Within PET-OMAD-S (machine-learned potential), anti-K2NiF4-type Ca₄P₂O is found to have a cell volume V (Z = 2) of 295.0 Å³ and a volume per atom of 21.07 Å³.

AlNb₂B₆ (P6/mmm, No. 191) was studied in DFT (PBEsol), where its unit-cell volume (9 atoms) equals 79.59 Å³.

1T-HfS₂ was studied in PET-OMat-S+D3(BJ) (machine-learned potential), where its conventional cell volume equals 64.49 Å³ and its number of formula units Z equals 1.

V4Si2CN (P-3m1) was studied in HSE06 hybrid DFT, where its conventional cell volume equals 87.23 Å³ and its number of formula units Z equals 1.

CrB-type ZrNi was studied in DFT (PBE), where its unit cell volume (8 atoms) equals 134.4 Å³.

Within r2SCAN+rVV10, Cs₂GeS₃ (Cmce, No. 64) is found to have a cell volume of 1583 Å³ and a number of atoms in the cell of 48.

HfTiZnIn (P4mm) was studied in r2SCAN meta-GGA, where its cell volume V (Z = 1) equals 73.96 Å³.

Within PET-OMAD-S (machine-learned potential), In₂Al₃Sb₅ (I-4m2, No. 119) is found to have a unit cell volume of 623.4 Å³ and a number of formula units Z of 2.

Within DFT (PBE), HfMoO₅ (Pm, No. 6) is found to have a unit cell volume of 97.49 Å³, a number of atoms in the cell of 7 and a volume per atom of 13.93 Å³.

Zr₃Ta₃Mo₂Si₄ (Amm2, No. 38) was studied in MACE-MPA-0 (machine-learned potential), where its volume of the conventional unit cell equals 400.6 Å³ and its number of formula units Z equals 2.

Within DFT (PBEsol), Al₂Ta (P6/mmm, No. 191) is found to have a cell volume of 47.87 Å³ and a number of atoms in the cell of 3.

Er2RuIr3 (P63/mmc) was studied in r2SCAN meta-GGA, where its unit cell volume equals 209.0 Å³ and its number of atoms in the cell equals 12.

Within PET-MAD-S 1.6 (machine-learned potential), PbCd3Se2Te2 (R3m) is found to have a volume of the unit cell (hexagonal axes) of 650.5 Å³ and a number of atoms in the cell of 24.

Within SevenNet-l3i5 (machine-learned potential), HfCo4Zn (F-43m) is found to have a cell volume V of 304.1 Å³ and a number of formula units Z of 4.

Ni₃AgCu₂Al₂ (Pmmm, No. 47) was studied in HSE06 hybrid DFT, where its volume of the conventional unit cell equals 98.41 Å³, its number of formula units Z equals 1 and its volume per atom equals 12.30 Å³.

CsRbLi₂Se₂ (P4mm, No. 99) was studied in AM05, where its unit cell volume (6 atoms) equals 168.1 Å³.